DFT results

compound & space group & theory & result \\
\hline
rhombohedral InCuPdLa & R3m & r2SCAN & energy above hull (E$_{hull}$) 112 meV per atom; cohesive energy E$_{c}$ 4.13 eV/atom; total density of states (TDOS) at E$_{F}$ 0.79 per eV per atom; bare electronic specific heat coefficient γ 7.44 mJ/(mol K²); theoretical density 8.04 g/cm^3 \\
cubic Co$_{3}$YC & Pm-3m & r2SCAN & energy above hull (E$_{hull}$) 192 meV per atom; cohesive energy E$_{c}$ 5.22 eV/atom; total density of states (TDOS) at E$_{F}$ 0.40 per eV per atom; bare electronic specific heat coefficient γ 4.70 mJ/(mol K²); theoretical density 7.46 g/cm^3 \\
tetragonal Al$_{11}$Ca & I4$_{1}$/amd & r2SCAN & energy above hull (E$_{hull}$) 52 meV per atom; cohesive energy E$_{c}$ 3.50 eV/atom; total density of states (TDOS) at E$_{F}$ 0.46 per eV per atom; bare electronic specific heat coefficient γ 13.1 mJ/(mol K²); theoretical density 2.57 g/cm^3 \\
LaPt2Ge2 & P21/m & r2SCAN & energy above hull (E$_{hull}$) 11 meV per atom; cohesive energy E$_{c}$ 5.64 eV/atom; total density of states (TDOS) at E$_{F}$ 0.49 per eV per atom; bare electronic specific heat coefficient γ 5.70 mJ/(mol K²); theoretical density 11.48 g/cm^3; formation energy with SOC -1.018 eV/atom \\
orthorhombic Ru$_{3}$VP$_{2}$ & Pmc2$_{1}$ & r2SCAN & energy above hull (E$_{hull}$) 0.0 meV per atom; cohesive energy E$_{c}$ 5.72 eV/atom; total density of states (TDOS) at E$_{F}$ 0.26 per eV per atom; bare electronic specific heat coefficient γ 3.72 mJ/(mol K²); theoretical density 8.79 g/cm^3 \\
V3NiIr2 & Cmmm & r2SCAN & energy above hull (E$_{hull}$) 48 meV per atom; cohesive energy E$_{c}$ 5.95 eV/atom; total density of states (TDOS) at E$_{F}$ 0.85 per eV per atom; bare electronic specific heat coefficient γ 12.00 mJ/(mol K²); theoretical density 12.67 g/cm^3; formation energy with SOC -0.465 eV/atom \\
tetragonal GaCr$_{3}$ & P4/mmm & r2SCAN & energy above hull (E$_{hull}$) 33 meV per atom; cohesive energy E$_{c}$ 3.36 eV/atom; total density of states (TDOS) at E$_{F}$ 0.14 per eV per atom; bare electronic specific heat coefficient γ 1.32 mJ/(mol K²); theoretical density 6.90 g/cm^3 \\
cubic RhMnMoGe & F-43m & r2SCAN & energy above hull (E$_{hull}$) 110 meV per atom; cohesive energy E$_{c}$ 4.84 eV/atom; total density of states (TDOS) at E$_{F}$ 0.43 per eV per atom; bare electronic specific heat coefficient γ 4.04 mJ/(mol K²); theoretical density 9.67 g/cm^3 \\
rhombohedral InPdRh$_{2}$Sc$_{4}$ & R-3m & r2SCAN & energy above hull (E$_{hull}$) 88 meV per atom; cohesive energy E$_{c}$ 5.01 eV/atom; total density of states (TDOS) at E$_{F}$ 0.54 per eV per atom; bare electronic specific heat coefficient γ 10.16 mJ/(mol K²); theoretical density 6.88 g/cm^3 \\
tetragonal PdRuSr$_{2}$N & P4/mmm & r2SCAN & energy above hull (E$_{hull}$) 118 meV per atom; cohesive energy E$_{c}$ 4.21 eV/atom; total density of states (TDOS) at E$_{F}$ 0.58 per eV per atom; bare electronic specific heat coefficient γ 6.80 mJ/(mol K²); theoretical density 6.14 g/cm^3 \\
full-Heusler GaNbFe$_{2}$ & Fm-3m & r2SCAN & energy above hull (E$_{hull}$) 91 meV per atom; cohesive energy E$_{c}$ 4.79 eV/atom; total density of states (TDOS) at E$_{F}$ 0.39 per eV per atom; bare electronic specific heat coefficient γ 3.68 mJ/(mol K²); theoretical density 8.42 g/cm^3 \\
hexagonal InNi$_{2}$Si & P6$_{3}$/mmc & r2SCAN & energy above hull (E$_{hull}$) 53 meV per atom; cohesive energy E$_{c}$ 4.44 eV/atom; total density of states (TDOS) at E$_{F}$ 0.26 per eV per atom; bare electronic specific heat coefficient γ 2.48 mJ/(mol K²); theoretical density 7.87 g/cm^3 \\
orthorhombic RuV$_{2}$Si & Ama2 & r2SCAN & energy above hull (E$_{hull}$) 12 meV per atom; cohesive energy E$_{c}$ 5.70 eV/atom; total density of states (TDOS) at E$_{F}$ 0.54 per eV per atom; bare electronic specific heat coefficient γ 5.12 mJ/(mol K²); theoretical density 7.53 g/cm^3 \\
monoclinic Sn$_{2}$RhCa$_{8}$ & C2/m & r2SCAN & energy above hull (E$_{hull}$) 53 meV per atom; cohesive energy E$_{c}$ 3.08 eV/atom; total density of states (TDOS) at E$_{F}$ 0.47 per eV per atom; bare electronic specific heat coefficient γ 12.3 mJ/(mol K²); theoretical density 3.25 g/cm^3; formation energy with SOC -0.479 eV/atom \\
LaRhBr & R-3m & r²SCAN+rVV10 & energy above hull (E$_{hull}$) 32 meV per atom; cohesive energy E$_{c}$ 5.25 eV/atom; total density of states (TDOS) at E$_{F}$ 0.04 per eV per atom; bare electronic specific heat coefficient γ 0.27 mJ/(mol K²); theoretical density 6.26 g/cm^3 \\
cubic Tc$_{7}$U$_{4}$Si$_{6}$ & Im-3m & r2SCAN & energy above hull (E$_{hull}$) 0.0 meV per atom; cohesive energy E$_{c}$ 6.11 eV/atom; total density of states (TDOS) at E$_{F}$ 0.49 per eV per atom; bare electronic specific heat coefficient γ 19.4 mJ/(mol K²); theoretical density 10.88 g/cm^3; formation energy with SOC -0.654 eV/atom \\
tetragonal Al$_{4}$Pt$_{3}$RhY$_{2}$ & P-4m2 & r2SCAN & energy above hull (E$_{hull}$) 33 meV per atom; cohesive energy E$_{c}$ 5.69 eV/atom; total density of states (TDOS) at E$_{F}$ 0.64 per eV per atom; bare electronic specific heat coefficient γ 15.1 mJ/(mol K²); theoretical density 8.95 g/cm^3; formation energy with SOC -1.177 eV/atom \\
trigonal Al$_{2}$Ga$_{2}$ScLa & P-3m1 & r2SCAN & energy above hull (E$_{hull}$) 65 meV per atom; cohesive energy E$_{c}$ 4.08 eV/atom; total density of states (TDOS) at E$_{F}$ 0.54 per eV per atom; bare electronic specific heat coefficient γ 7.62 mJ/(mol K²); theoretical density 5.06 g/cm^3 \\
monoclinic Ga$_{4}$In$_{2}$Ag$_{5}$ & C2/m & r2SCAN & energy above hull (E$_{hull}$) 97 meV per atom; cohesive energy E$_{c}$ 2.71 eV/atom; total density of states (TDOS) at E$_{F}$ 0.32 per eV per atom; bare electronic specific heat coefficient γ 8.2 mJ/(mol K²); theoretical density 8.25 g/cm^3 \\
BaPtP2 & P2/m & r2SCAN & energy above hull (E$_{hull}$) 47 meV per atom; cohesive energy E$_{c}$ 4.67 eV/atom; total density of states (TDOS) at E$_{F}$ 0.09 per eV per atom; bare electronic specific heat coefficient γ 0.88 mJ/(mol K²); theoretical density 6.99 g/cm^3; formation energy with SOC -1.040 eV/atom \\
orthorhombic GaSr$_{2}$Ba & Cmcm & r2SCAN & energy above hull (E$_{hull}$) 29 meV per atom; cohesive energy E$_{c}$ 2.35 eV/atom; total density of states (TDOS) at E$_{F}$ 0.27 per eV per atom; bare electronic specific heat coefficient γ 2.52 mJ/(mol K²); theoretical density 3.65 g/cm^3 \\
SrCuAl & C2/m & r2SCAN & energy above hull (E$_{hull}$) 47 meV per atom; cohesive energy E$_{c}$ 3.31 eV/atom; total density of states (TDOS) at E$_{F}$ 0.50 per eV per atom; bare electronic specific heat coefficient γ 3.54 mJ/(mol K²); theoretical density 4.05 g/cm^3 \\
cubic ordered Hf$_{0.5}$Ti$_{0.5}$Fe & Fm-3m & r2SCAN & energy above hull (E$_{hull}$) 72 meV per atom; cohesive energy E$_{c}$ 5.23 eV/atom; total density of states (TDOS) at E$_{F}$ 0.16 per eV per atom; bare electronic specific heat coefficient γ 0.76 mJ/(mol K²); theoretical density 10.03 g/cm^3; formation energy with SOC -0.147 eV/atom \\
Ag2AuZn2 & C2/m & r2SCAN & energy above hull (E$_{hull}$) 30 meV per atom; cohesive energy E$_{c}$ 2.52 eV/atom; total density of states (TDOS) at E$_{F}$ 0.24 per eV per atom; bare electronic specific heat coefficient γ 2.80 mJ/(mol K²); theoretical density 11.28 g/cm^3; formation energy with SOC -0.101 eV/atom \\
PdInGa3 & P21/m & r2SCAN & energy above hull (E$_{hull}$) 54 meV per atom; cohesive energy E$_{c}$ 3.24 eV/atom; total density of states (TDOS) at E$_{F}$ 0.28 per eV per atom; bare electronic specific heat coefficient γ 3.30 mJ/(mol K²); theoretical density 7.81 g/cm^3 \\
tetragonal Ga$_{2}$Ni$_{4}$Ca & P4$_{2}$/mnm & r2SCAN & energy above hull (E$_{hull}$) 54 meV per atom; cohesive energy E$_{c}$ 4.11 eV/atom; total density of states (TDOS) at E$_{F}$ 0.58 per eV per atom; bare electronic specific heat coefficient γ 9.52 mJ/(mol K²); theoretical density 7.01 g/cm^3 \\
triclinic Co$_{2}$Ba$_{2}$Ge$_{2}$N & P-1 & r2SCAN & energy above hull (E$_{hull}$) 15 meV per atom; cohesive energy E$_{c}$ 4.22 eV/atom; total density of states (TDOS) at E$_{F}$ 0.37 per eV per atom; bare electronic specific heat coefficient γ 6.16 mJ/(mol K²); theoretical density 6.10 g/cm^3 \\
trigonal CrMgTeO$_{6}$ & P-31c & r2SCAN & energy above hull (E$_{hull}$) 162 meV per atom; cohesive energy E$_{c}$ 4.48 eV/atom; total density of states (TDOS) at E$_{F}$ 0.26 per eV per atom; bare electronic specific heat coefficient γ 5.49 mJ/(mol K²); theoretical density 5.43 g/cm^3; formation energy with SOC -1.753 eV/atom \\
orthorhombic Ir$_{3}$Co$_{3}$Nb$_{2}$ & Amm2 & r2SCAN & energy above hull (E$_{hull}$) 33 meV per atom; cohesive energy E$_{c}$ 6.41 eV/atom; total density of states (TDOS) at E$_{F}$ 0.58 per eV per atom; bare electronic specific heat coefficient γ 10.88 mJ/(mol K²); theoretical density 14.18 g/cm^3; formation energy with SOC -0.361 eV/atom \\
monoclinic AgYbRaS$_{3}$ & C2/m & r2SCAN & energy above hull (E$_{hull}$) 5 meV per atom; cohesive energy E$_{c}$ 4.22 eV/atom; total density of states (TDOS) at E$_{F}$ 0.80 per eV per atom; bare electronic specific heat coefficient γ 11.34 mJ/(mol K²); theoretical density 6.61 g/cm^3; formation energy with SOC -1.697 eV/atom \\
monoclinic SnAl$_{2}$Ni$_{8}$ & C2/m & r2SCAN & energy above hull (E$_{hull}$) 82 meV per atom; cohesive energy E$_{c}$ 4.61 eV/atom; total density of states (TDOS) at E$_{F}$ 0.76 per eV per atom; bare electronic specific heat coefficient γ 19.6 mJ/(mol K²); theoretical density 8.30 g/cm^3; formation energy with SOC -0.275 eV/atom \\
triclinic UCu$_{2}$RbBr$_{8}$ & P-1 & r²SCAN+U & energy above hull (E$_{hull}$) 78 meV per atom; total density of states (TDOS) at E$_{F}$ 0.29 per eV per atom; bare electronic specific heat coefficient γ 8.3 mJ/(mol K²); theoretical density 4.31 g/cm^3; DOS at E$_{F}$ with SOC 0.29 per eV per atom \\